First-principles data

r2SCAN predicts that the indium iridium oxide In$_{2}$IrO$_{5}$ [R$\bar{3}$m, rhombohedral] has a unit cell volume (hexagonal axes, 24 atoms) of 314.6 Å³.
r2SCAN gives CsCl-type TmCd a unit cell volume of 49.34 Å³ and a number of formula units Z of 1.
r2SCAN predicts that the gold rhenium nitride AuReN$_{2}$ [P$\bar{6}$m2, hexagonal] has a unit cell volume (4 atoms) of 46.96 Å³.
HSE06+D3(BJ) predicts that BiScO3 [R-3] has a unit cell volume (hexagonal axes, 30 atoms) of 397.2 Å³.
r2SCAN predicts that the magnesium zinc molybdenum oxide MgZnMo$_{2}$O$_{8}$ [C2/m, monoclinic] has a unit cell volume of 642.2 Å³, a number of atoms in the cell of 48 and a volume per atom of 13.38 Å³.
HSE06 gives the strontium nickel fluoride SrNiF$_{6}$ [R$\bar{3}$m, rhombohedral] a unit cell volume (hexagonal axes, Z = 3) of 297.4 Å³ and a volume per atom of 12.39 Å³.
PBE+D3 predicts that tenorite (CuO) has a unit cell volume (8 atoms) of 87.20 Å³ and a volume per atom of 10.90 Å³.
MACE-MPA-0 (machine-learned potential) gives the strontium mercury germanide Sr$_{2}$HgGe [I4/mmm, tetragonal] a unit cell volume of 243.0 Å³ and a number of atoms in the cell of 8.
r2SCAN gives Ra$_{2}$Cd(PO$_{4}$)(P$_{2}$O$_{7}$) [Imm2, orthorhombic] a unit cell volume (Z = 2) of 504.6 Å³.
BLYP predicts that C15 ZrCr$_{2}$ has a unit cell volume of 374.6 Å³, a number of atoms in the cell of 24 and a volume per atom of 15.61 Å³.
r2SCAN predicts that Nb2Ru3Si2 [R3m] has a unit cell volume (hexagonal axes, Z = 3) of 321.9 Å³.
r2SCAN gives the thallium scandium aluminum nitride TlSc$_{11}$Al$_{12}$N$_{24}$ [Pm, monoclinic] a unit cell volume (Z = 1) of 590.4 Å³.